First-principles data

We ran DFT-r2SCAN on Y3Ni3Ga8 intermetallic (space group C2/m) and found that its unscreened free-electron (Drude) plasma energy is 3.30 eV, its minimum unscreened plasma energy over polarizations is 2.49 eV, its position of the lowest plasmon resonance is 14.66 eV, its plasmonic quality factor −ε_1/ε_2 at 633 nm is 0.09, its solar-weighted absorptance of an optically thick sample is 41 % and its T_vis of a 10 nm film is 22 %.

We ran DFT-r2SCAN on SrAu11Ge (strontium gold germanide) (space group C2/m) and found that its unscreened free-electron (Drude) plasma energy is 4.68 eV, its minimum unscreened plasma energy over polarizations is 4.34 eV, its plasmonic quality factor −ε_1/ε_2 at 633 nm is 0.82, its solar-weighted absorptance of an optically thick sample is 31 %, its T_vis of a 10 nm film is 34 % and its spectral extent of optical hyperbolicity is 0.00 eV.